DFT results

Q: What does r²SCAN give for KLaSi(CN<sub>2</sub>)<sub>4</sub> in P2<sub>1</sub>2<sub>1</sub>2?
A: The average volume per atom is 16.6 Å3/atom.

Q: What does r²SCAN give for Mg on Zn's site next to a vacancy of O in wurtzite ZnO in P63mc?
A: The complex binding energy for Mg<sub>Zn</sub><sup>0</sup> + Vac<sub>O</sub><sup>2+</sup> -> (Mg<sub>Zn</sub>–Vac<sub>O</sub>)<sup>2+</sup> (energy cost of separating the pair) is -0.20 eV and the complex binding energy for Mg<sub>Zn</sub><sup>0</sup> + Vac<sub>O</sub><sup>0</sup> -> (Mg<sub>Zn</sub>–Vac<sub>O</sub>)<sup>0</sup> (energy cost of separating the pair) is -0.46 eV.

Task: estimate the r²SCAN+rVV10 with HSE06 band edges result for the point defect Vac<sub>In</sub> in MgInAlTe<sub>4</sub> in I-4 (in the growth that favours it most) (remark: further charges may be stable).
Answer: defect formation energy E^f for a mid-gap Fermi level 1.73 eV

Q: What does r²SCAN give for Cd<sub>2</sub>P<sub>3</sub>Cl in C2/c (at 300 K)?
A: The lattice thermal conductivity κ<sub>L</sub> is 1.8 W m⁻¹ K⁻¹, the κ<sub>L</sub> (isotopically pure) is 1.8 W m⁻¹ K⁻¹, the phonon thermal conductivity for a grain size of 100 nm is 1.3 W m⁻¹ K⁻¹, the lattice thermal diffusivity α<sub>L</sub> is 1.1 mm²/s, the volumetric heat capacity at constant volume is 1.64 MJ/(m³ K) and the heat-capacity-weighted anharmonic phonon linewidth as a percentage of frequency is 3.2.

Task: estimate the r²SCAN with spin–orbit coupling result for free carriers (electrons) in AgBiZnO<sub>4</sub> in Imma (remark: The undoped crystal's own electrons and holes change the coefficient by 10 μV/K or more up to 10²⁰ per cm³ at 300 K, up to 10²⁰ at 600 K and up to 10²⁰ at 900 K, and the second set's often at heavier doping and lower temperature too. Those values hang on the overlap, and on giving electrons and holes the same relaxation time. r2SCAN can close a real gap. HSE06 gives these bands a gap of 0.37 eV).
Answer: Seebeck coefficient at 600 K and a carrier concentration of 1e+18 cm⁻³ -59 μV/K, Seebeck coefficient at 600 K and a carrier concentration of 1e+19 cm⁻³ -59 μV/K, Seebeck coefficient at 600 K and a carrier concentration of 1e+20 cm⁻³ -63 μV/K and Seebeck coefficient at 600 K and a carrier concentration of 1e+21 cm⁻³ -35 μV/K

Q: What does r²SCAN give for AgCrSe2 in P63/mmc?
A: The elastic stiffness constant C<sub>11</sub> is 88.1 GPa, the elastic stiffness constant C<sub>12</sub> is 28.2 GPa, the elastic stiffness constant C<sub>13</sub> is 42.1 GPa, the elastic stiffness constant C<sub>33</sub> is 216 GPa and the elastic stiffness constant C<sub>44</sub> is 2.6 GPa.

Q: What does Stillinger-Weber (force field) give for Zn4SSeTe2 in I-4?
A: The average volume per atom is 24.9 Å3/atom.

Task: estimate the GGA-PBEsol result for Ru<sub>4</sub>NiPt<sub>3</sub>P<sub>4</sub> in P-43m (remark: doubtful).
Answer: DOS near E<sub>F</sub> (about ±0.4 eV) 0.511 states/eV per atom

Q: What does LDA give for ordered In<sub>0.75</sub>Al<sub>0.25</sub>P in R-3m (-3% uniaxial strain along [0001])?
A: The DOS near E<sub>F</sub> (about ±0.2 eV) is 0.476 states/eV per atom.

Q: What does HISS+SOC give for a (001)-oriented slab of ordered Sc<sub>0.6</sub>Ga<sub>0.4</sub>N (about 8 Å thick ({110} on the underlying cubic axes), with P for the outermost N) (remark: doubtful: this k-mesh is coarse for a metal)?
A: The vacuum work function is 4.40 eV.

Q: What does r²SCAN with HSE06 band edges give for the point defect Se<sub>P</sub> in ZnP<sub>4</sub> (zinc tetraphosphide) in P4<sub>1</sub>2<sub>1</sub>2 (site 8b at 0.01 0.9 0.13) (remark: further charges may be stable)?
A: The (-/+) transition level above the valence band is 1.11 eV and the (-/+) transition level below the conduction band is 0.44 eV.

Q: What does r²SCAN+rVV10 give for La<sub>3</sub>SiBr<sub>3</sub> in I4<sub>1</sub>32?
A: The unscreened intraband plasma energy is 1.69 eV, the lowest-energy plasmon is 10.14 eV, the opaque-surface solar absorptance α<sub>sol</sub> is 68 %, the visible light transmittance of a 10 nm film is 67 % and the average interband ε₂ between 800 and 2500 nm is 14.